Task: estimate the r2SCAN with the coupling to phonons result for Ti6Ru6AsP5 (P-62m) (spin-orbit: if heavy).
Answer: electronic heat capacity coefficient calculated with r2SCAN, after any correction for spin-orbit interaction 169.14 mJ/(mol K²)

Task: estimate the Eliashberg theory (on r2SCAN's linear response, with PBEsol's spin-orbit correction) result for LiPdSb (P63/mmc).
Answer: electronic heat capacity coefficient calculated with r2SCAN, after any correction for spin-orbit interaction 4.24 mJ/(mol K²), anisotropic Eliashberg Tc (r2SCAN, with any spin-orbit correction) 3.1 K, λe-ph 0.79, r2SCAN superconducting transition temperature from isotropic Eliashberg theory including any spin-orbit correction 2.9 K, relative width of the superconducting gap distribution on the Fermi surface in r2SCAN, with any spin-orbit coupling correction 60 % and clean-limit λL (r2SCAN, SOC-corrected where applicable) 45 nm

Task: estimate the r2SCAN with the coupling to phonons result for TiNb4BeZn2 (I4/mcm) (spin-orbit: if heavy).
Answer: electronic heat capacity coefficient calculated with r2SCAN, after any correction for spin-orbit interaction 25.49 mJ/(mol K²)

Q: What does r2SCAN with the coupling to phonons give for Ti2V3C5 (R-3m) (spin-orbit: if heavy)?
A: The electronic heat capacity coefficient calculated with r2SCAN, after any correction for spin-orbit interaction is 15.18 mJ/(mol K²).